DFT results

With DFT-r2SCAN, we obtain for Zr$_{3}$Ru$_{4}$Ga [P4/mmm] a plasma frequency of 4.37 eV, a rms Fermi velocity of 7.29 ×10⁵ m/s, a resistivity times mean free path of 19.4 ×10⁻¹⁶ Ω m², a lowest plasma frequency of 3.53 eV, a highest plasma frequency of 4.73 eV and a resistivity times mean free path along best axis of 16.8 ×10⁻¹⁶ Ω m².

With DFT-r2SCAN, we obtain for CaAu5In2 [Immm] a plasma frequency of 5.50 eV, a rms Fermi velocity of 8.84 ×10⁵ m/s, a resistivity times mean free path of 15.1 ×10⁻¹⁶ Ω m², a lowest plasma frequency of 4.94 eV, a highest plasma frequency of 5.83 eV and a resistivity times mean free path along best axis of 14.4 ×10⁻¹⁶ Ω m².

With DFT-r2SCAN, we obtain for Y$_{2}$Pd$_{3}$PtAl$_{2}$ [P3m1] a plasma frequency of 4.81 eV, a rms Fermi velocity of 5.49 ×10⁵ m/s, a resistivity times mean free path of 13.0 ×10⁻¹⁶ Ω m², a lowest plasma frequency of 3.73 eV, a highest plasma frequency of 5.26 eV and a resistivity times mean free path along best axis of 11.2 ×10⁻¹⁶ Ω m².

With DFT-r2SCAN, we obtain for CaYNi$_{8}$C$_{2}$ [P6/mmm] a plasma frequency of 3.07 eV, a rms Fermi velocity of 2.24 ×10⁵ m/s, a resistivity times mean free path of 13.3 ×10⁻¹⁶ Ω m², a lowest plasma frequency of 2.60 eV, a highest plasma frequency of 3.85 eV and a resistivity times mean free path along best axis of 8.80 ×10⁻¹⁶ Ω m².

Calculations on BaIn$_{6}$Bi$_{4}$ [P$\bar{6}$m2] with r²SCAN+rVV10 yield a plasma frequency of 2.16 eV, a rms Fermi velocity of 4.01 ×10⁵ m/s, a resistivity times mean free path of 45.4 ×10⁻¹⁶ Ω m², a lowest plasma frequency of 2.15 eV, a highest plasma frequency of 2.20 eV and a resistivity times mean free path along best axis of 43.6 ×10⁻¹⁶ Ω m².

Calculations on Ni$_{2}$Cu$_{3}$ [R$\bar{3}$m] with DFT-r2SCAN yield a plasma frequency of 6.24 eV, a rms Fermi velocity of 5.57 ×10⁵ m/s, a resistivity times mean free path of 7.51 ×10⁻¹⁶ Ω m², a lowest plasma frequency of 5.72 eV, a highest plasma frequency of 6.48 eV and a resistivity times mean free path along best axis of 6.71 ×10⁻¹⁶ Ω m².

Calculations on hexagonal Zr₆AuTe₂ [P6̄2m, #189] with DFT-r2SCAN yield a plasma frequency of 2.48 eV, a rms Fermi velocity of 3.23 ×10⁵ m/s, a resistivity times mean free path of 28.3 ×10⁻¹⁶ Ω m², a lowest plasma frequency of 1.15 eV, a highest plasma frequency of 3.98 eV and a resistivity times mean free path along best axis of 11.9 ×10⁻¹⁶ Ω m².

Calculations on W3Pt2N [P4132] with DFT-r2SCAN yield a plasma frequency of 1.47 eV, a rms Fermi velocity of 2.40 ×10⁵ m/s and a resistivity times mean free path of 58.8 ×10⁻¹⁶ Ω m².

With r²SCAN+U, we obtain for BaMo2(PO4)3 [R-3c] a plasma frequency of 0.41 eV, a rms Fermi velocity of 0.87 ×10⁵ m/s, a resistivity times mean free path of 267 ×10⁻¹⁶ Ω m², a lowest plasma frequency of 0.36 eV, a highest plasma frequency of 0.50 eV and a resistivity times mean free path along best axis of 198 ×10⁻¹⁶ Ω m².

Calculations on Ti$_{3}$Co$_{4}$Ge$_{4}$ [Immm] with DFT-r2SCAN yield a plasma frequency of 1.36 eV, a rms Fermi velocity of 1.53 ×10⁵ m/s, a resistivity times mean free path of 44.3 ×10⁻¹⁶ Ω m², a lowest plasma frequency of 0.77 eV, a highest plasma frequency of 1.79 eV and a resistivity times mean free path along best axis of 27.5 ×10⁻¹⁶ Ω m².

Calculations on BiMnCr2O8 [Cmmm] with r²SCAN+U yield a plasma frequency of 1.00 eV, a rms Fermi velocity of 1.62 ×10⁵ m/s, a resistivity times mean free path of 86.3 ×10⁻¹⁶ Ω m², a lowest plasma frequency of 0.49 eV, a highest plasma frequency of 1.39 eV and a resistivity times mean free path along best axis of 46.6 ×10⁻¹⁶ Ω m².

Calculations on Y$_{5}$ScAs$_{6}$ [C2/m] with DFT-r2SCAN yield a plasma frequency of 1.88 eV, a rms Fermi velocity of 6.31 ×10⁵ m/s, a resistivity times mean free path of 89.9 ×10⁻¹⁶ Ω m², a lowest plasma frequency of 1.85 eV, a highest plasma frequency of 1.91 eV and a resistivity times mean free path along best axis of 87.2 ×10⁻¹⁶ Ω m².

With DFT-r2SCAN, we obtain for La$_{2}$Cu$_{4}$GaSn$_{3}$ [P$\bar{4}$m2] a plasma frequency of 4.70 eV, a rms Fermi velocity of 6.82 ×10⁵ m/s, a resistivity times mean free path of 15.9 ×10⁻¹⁶ Ω m², a lowest plasma frequency of 3.79 eV, a highest plasma frequency of 5.10 eV and a resistivity times mean free path along best axis of 13.7 ×10⁻¹⁶ Ω m².

With DFT-r2SCAN, we obtain for Sc$_{2}$Au$_{4}$Al$_{3}$ [Cmce] a plasma frequency of 3.07 eV, a rms Fermi velocity of 4.23 ×10⁵ m/s, a resistivity times mean free path of 24.0 ×10⁻¹⁶ Ω m², a lowest plasma frequency of 2.29 eV, a highest plasma frequency of 3.97 eV and a resistivity times mean free path along best axis of 15.6 ×10⁻¹⁶ Ω m².

With DFT-r2SCAN, we obtain for ScRhIrSn [I-4m2] a plasma frequency of 5.06 eV, a rms Fermi velocity of 8.35 ×10⁵ m/s, a resistivity times mean free path of 16.1 ×10⁻¹⁶ Ω m², a lowest plasma frequency of 2.39 eV, a highest plasma frequency of 8.10 eV and a resistivity times mean free path along best axis of 6.39 ×10⁻¹⁶ Ω m².

With r²SCAN+U, we obtain for MgNi$_{2}$SbO$_{6}$ [R3] a plasma frequency of 1.61 eV, a rms Fermi velocity of 2.25 ×10⁵ m/s, a resistivity times mean free path of 45.8 ×10⁻¹⁶ Ω m², a lowest plasma frequency of 1.48 eV, a highest plasma frequency of 1.84 eV and a resistivity times mean free path along best axis of 37.4 ×10⁻¹⁶ Ω m².